Computed values

compound & symmetry & case & method & result \\
\hline
Ag2P2O7 & C2/m & +1.12% shear strain between [001] and [010] & MACE-MPA-0 (machine-learned potential) & lowest q = 0 optical phonon frequency ν$_{opt}$ (minus sign if imaginary) 17.13 1/cm \\
CsBaPTe$_{4}$ & P2$_{1}$/m & - & r²SCAN+rVV10 & Te 5s electron count per atom (filled states) 1.9; tellurium 5s band centre (filled states only, valence band top at zero) -10.33 eV; Te 5p electron count per atom (filled states) 4.6; tellurium 5p band centre (filled states only, valence band top at zero) -1.79 eV \\
orthorhombic lead manganese tungstate & Pnma & - & r²SCAN+U & principal EFG component V$_{zz}$ at the W site -17.7 ×10²¹ V/m²; asymmetry parameter η of the W EFG tensor 0.97 \\
CdS0.1875Se0.8125/In0.8125Ga0.1875P0.75Sb0.25 on GaSb(110) & - & - & HSE06 + SOC & band offset VBM(CdS$_{0.1875}$Se$_{0.8125}$) − VBM(In$_{0.8125}$Ga$_{0.1875}$P$_{0.75}$Sb$_{0.25}$) -0.984 eV; theoretical band gap E$_{g}$ of CdS$_{0.1875}$Se$_{0.8125}$ 1.44 eV; theoretical band gap E$_{g}$ of In$_{0.8125}$Ga$_{0.1875}$P$_{0.75}$Sb$_{0.25}$ 0.454 eV \\